Calculated properties

With DFT-r2SCAN, we obtain for LaNiGe2Sn (I4mm) (at the lattice parameters of LaPtGe2Sn) (remark: without LO-TO splitting) a highest-frequency Γ mode without LO–TO splitting of 194 cm^-1.
With r2SCAN+rVV10, we obtain for PtLaI (P-3m1) a basal-plane hole effective mass of 2.4 mₑ and a hole mass parallel to the c-axis of 0.56 mₑ.
With r2SCAN+U, we obtain for Ba2Mn(PO4)2 (P21/c) an average vibrational frequency of the barium atoms of 95 cm^-1, an average vibrational frequency of the manganese atoms of 191 cm^-1, an average vibrational frequency of the phosphorus atoms of 634 cm^-1 and an average vibrational frequency of the oxygen atoms of 473 cm^-1.
With Hartree-Fock, we obtain for Ga2S2Se (Cc) (biaxial ε∥ = -1%, (001) plane) a strain energy Es of 1.033 meV per atom and an average in-plane stress (tensile positive) of -0.654 GPa.
Calculations on PtCo2Te6 (P-31m) with r2SCAN+rVV10 yield an interband contribution to ε2 at 3 eV of 12 and an interband contribution to ε2 at 5 eV of 7.2.
With DFT-r2SCAN, we obtain for LaAlSn (P-6m2) a N(EF) including spin-orbit coupling of 0.17 per eV per atom.
Calculations on RhRu2LaB2 (Cmmm) with DFT-r2SCAN yield an unscreened Drude plasma frequency ħω_p of 4.33 eV, a smallest principal value of unscreened ħω_p of 3.67 eV, a lowest plasmon excitation energy of 13.52 eV, a solar absorptivity of the opaque material of 46 %, a visible light transmittance of a 10 nm film of 29 % and a hyperbolic window width of 0.00 eV.
Calculations on TaGaPbO5 (C2/c) with r2SCAN with spin–orbit coupling yield a spin-orbit-induced spin splitting in the valence band of 0.00 meV, a spin-splitting parameter α of the valence band of 0.00 eV Å, a magnitude of the conduction-band spin splitting of 0.00 meV and a k-linear conduction-band spin-splitting coefficient of 0.00 eV Å.
With DFT-r2SCAN, we obtain for TiVCAs (P-3m1) a bulk modulus of 199 GPa.
Calculations on Al3Ag2La (P6/mmm) with DFT-r2SCAN yield a bulk modulus of 90 GPa.
Calculations on Ru6Zr5Mg (Immm) with DFT-r2SCAN yield an atomic volume of 16.9 Å^3/atom.
With r2SCAN+U+rVV10, we obtain for Mg3CoCl8 (R-3m) (at 300 K) a median group speed of heat-carrying modes in the direction of best heat conduction of 2.5 km/s and a median lifetime of the phonons responsible for heat conduction along the easiest heat-flow direction of 6.2 ps.
Calculations on AgPtBa3 (Cmmm) with DFT-r2SCAN yield a density of states at the Fermi level of 0.54 per eV per atom.
Calculations on PtPdSr6 (Amm2) with r2SCAN+rVV10 yield a principal EFG component Vzz at the Pd site of 4.31 ×10²¹ V/m², a palladium electric field gradient (EFG) asymmetry parameter of 0.91, a Pd quadrupolar coupling magnitude of 68.7 MHz and a position of the highest-frequency peak in the palladium NQR spectrum of 18.4 MHz.
With r2SCAN+rVV10 shifted to the HSE06 gap, we obtain for ordered Sr0.5Ca0.5CeAs2 (P2/m) a calculated offset of the absorption onset above the band gap of 0.13 eV, a direct absorption edge (α = 10 μm⁻¹) of 1.40 eV, a linear absorption coefficient (direct transitions, 589 nm) of 52 per μm and a limiting efficiency of a 0.5-micrometre-thick solar cell based on the direct absorption spectrum of 28.9 %.
Calculations on zircon-type DyAsO4 with DFT-r2SCAN yield a bulk modulus of 146 GPa.